{"formula": "hexagonal Ba3InRh2O9 (barium indium rhodium oxide)", "sg": "P63/mmc", "xc": "r2SCAN meta-GGA", "shortest Rh–O distance [angstrom]": 1.96, "shortest In–O distance [angstrom]": 2.12, "shortest Ba–O distance [angstrom]": 2.91}
{"formula": "PbInNpCl6", "sg": "P-31c", "xc": "r2SCAN+U", "principal component of the electric field gradient at the chlorine site [×10²¹ V/m²]": -4.94, "ηQ(Cl)": 0.49, "magnitude of e²qQ/h at the Cl site [MHz]": 9.77, "maximum chlorine nuclear quadrupole resonance (NQR) frequency [MHz]": 5.07}
{"formula": "rhombohedral CuGaTeSe", "sg": "R3m", "xc": "r2SCAN+rVV10", "vibrational free energy at 50 K [meV atom⁻¹]": 24, "vibrational free energy at 100 K [meV atom⁻¹]": 19, "vibrational free energy at 298 K [meV atom⁻¹]": -41, "vibrational free energy at 600 K [meV atom⁻¹]": -194, "vibrational free energy at 1000 K [meV atom⁻¹]": -457}
{"formula": "cubic Fr2NaTlF6 (francium sodium thallium fluoride)", "sg": "Fm-3m", "xc": "r2SCAN meta-GGA", "formation energy per atom [eV atom⁻¹]": -2.65}